DFT results

[r2SCAN] rhombohedral LaLuO3 (#161): high-frequency dielectric constant ε∞ = 4.27, lowest optical phonon frequency at Γ = 111 cm-1, highest zone-centre vibrational frequency including the LO shift = 634 cm-1
[r2SCAN] trigonal LuAgTe2 (#156): high-frequency dielectric constant ε∞ = 8.74
[r2SCAN] HfZrO4 (P21): high-frequency dielectric constant ε∞ = 4.87, lowest optical phonon frequency at Γ = 123 cm-1, highest zone-centre vibrational frequency including the LO shift = 790 cm-1, mean wavenumber of the polar vibrational modes = 230 cm-1, phonon contribution to the static relative permittivity = 18.8
[HSE06] rhombohedral LiLuTi2O6 (#146): high-frequency dielectric constant ε∞ = 4.13, lowest optical phonon frequency at Γ = 116 cm-1, highest zone-centre vibrational frequency including the LO shift = 815 cm-1
[r2SCAN] trigonal Ca2Ag2Sn2Te5 (#156): high-frequency dielectric constant ε∞ = 13.83, lowest optical phonon frequency at Γ = 22 cm-1, highest zone-centre vibrational frequency including the LO shift = 214 cm-1
[r2SCAN] rhombohedral RbBiF6 (#148): high-frequency dielectric constant ε∞ = 2.22, lowest optical phonon frequency at Γ = 74 cm-1, highest zone-centre vibrational frequency including the LO shift = 582 cm-1
[r2SCAN] triclinic RuSi4P4 (#1): high-frequency dielectric constant ε∞ = 13.47, wavenumber of the softest optical phonon = 202 cm-1, highest zone-centre vibrational frequency including the LO shift = 534 cm-1, largest principal refractive index = 3.72, mean Born effective charge Z* of ruthenium = -5.40 e
[r2SCAN] LaAuO2 (P63/mmc): high-frequency dielectric constant ε∞ = 4.74, wavenumber of the softest optical phonon = 17 cm-1, highest phonon frequency = 655 cm-1
[r2SCAN] trigonal Bi2S3 (#164): high-frequency dielectric constant ε∞ = 10.95; vs expt.: Bi2S3 (orthorhombic, Pnma): electronic permittivity = 10.9
[r2SCAN] BeGa2O4 (P21/m): high-frequency dielectric constant ε∞ = 3.15, lowest optical phonon frequency at Γ = 79 cm-1, highest zone-centre vibrational frequency including the LO shift = 916 cm-1
[r2SCAN] monoclinic SrMgTaN3 (#9): high-frequency dielectric constant ε∞ = 4.92, lowest optical phonon frequency at Γ = 110 cm-1, highest zone-centre vibrational frequency including the LO shift = 881 cm-1, mean wavenumber of the polar vibrational modes = 213 cm-1
[r2SCAN] Rb3LuGe3O9 (C2): high-frequency dielectric constant ε∞ = 2.74, lowest optical phonon frequency at Γ = -97 cm-1, highest zone-centre vibrational frequency including the LO shift = 881 cm-1
[HSE06] rhombohedral NaBiTi2O6 (#146): high-frequency dielectric constant ε∞ = 5.32, lowest optical phonon frequency at Γ = 80 cm-1, highest zone-centre vibrational frequency including the LO shift = 853 cm-1
[r2SCAN] KLaCdAs2 (Cmc21): high-frequency dielectric constant ε∞ = 9.86
[r2SCAN] Na3(BF4)F2 (I-4): high-frequency dielectric constant ε∞ = 1.79
[r2SCAN] LiPO3 (P64): high-frequency dielectric constant ε∞ = 1.79
[r2SCAN] hexagonal GeSb2Te4: high-frequency dielectric constant ε∞ = 43.00
[r2SCAN] orthorhombic Be7SiN6 (#31): high-frequency dielectric constant ε∞ = 4.38, wavenumber of the softest optical phonon = 158 cm-1, highest zone-centre vibrational frequency including the LO shift = 1127 cm-1, width of the negative-permittivity region between 770 and 1250 cm⁻¹ = 134 cm-1
[r2SCAN] triclinic YBr4O(ClO2) (#2): high-frequency dielectric constant ε∞ = 4.38
[r2SCAN] ThFe4P12 (Im-3): high-frequency dielectric constant ε∞ = 19.64, wavenumber of the softest optical phonon = 95 cm-1, highest zone-centre vibrational frequency including the LO shift = 446 cm-1, largest principal refractive index = 4.43, mean Born effective charge Z* of iron = -7.33 e
[r2SCAN] Ca3Tb2Si3O12 (Ia-3d): high-frequency dielectric constant ε∞ = 3.22, wavenumber of the softest optical phonon = 56 cm-1, highest zone-centre vibrational frequency including the LO shift = 977 cm-1, width of the negative-permittivity region between 770 and 1250 cm⁻¹ = 124 cm-1
[r2SCAN] scheelite-type ErVO4: high-frequency dielectric constant ε∞ = 4.67, lowest optical phonon frequency at Γ = 117 cm-1, highest zone-centre vibrational frequency including the LO shift = 919 cm-1, mean wavenumber of the polar vibrational modes = 202 cm-1
[r2SCAN] rhombohedral MgInCl3 (#167): high-frequency dielectric constant ε∞ = 3.87
[r2SCAN] orthorhombic GaOCl (#29): high-frequency dielectric constant ε∞ = 2.86
[r2SCAN] fergusonite LuNbO4 (C2/c): high-frequency dielectric constant ε∞ = 4.62, lowest optical phonon frequency at Γ = 114 cm-1, highest zone-centre vibrational frequency including the LO shift = 842 cm-1, mean wavenumber of the polar vibrational modes = 189 cm-1
[r2SCAN] trigonal K2HfF6 (#164): high-frequency dielectric constant ε∞ = 2.09, lowest optical phonon frequency at Γ = -50 cm-1, highest zone-centre vibrational frequency including the LO shift = 597 cm-1
[r2SCAN] triclinic Ra3Ga3NbSi2O14 (#1): high-frequency dielectric constant ε∞ = 3.42, lowest optical phonon frequency at Γ = 58 cm-1, highest zone-centre vibrational frequency including the LO shift = 1021 cm-1, mean wavenumber of the polar vibrational modes = 124 cm-1
[r2SCAN] monazite-type LaAsO4 (P21/c): high-frequency dielectric constant ε∞ = 3.59, lowest optical phonon frequency at Γ = 73 cm-1, highest zone-centre vibrational frequency including the LO shift = 911 cm-1
[r2SCAN] tetragonal ZnNi(CN)4 (#119): high-frequency dielectric constant ε∞ = 2.81, lowest optical phonon frequency at Γ = 68 cm-1, highest zone-centre vibrational frequency including the LO shift = 2262 cm-1
[r2SCAN] rhombohedral Ba2NH (#166): high-frequency dielectric constant ε∞ = 6.38
[r2SCAN] MoTe2O7 (Pmn21): high-frequency dielectric constant ε∞ = 4.37
[r2SCAN] KAu2P (P4/nmm): high-frequency dielectric constant ε∞ = 12.77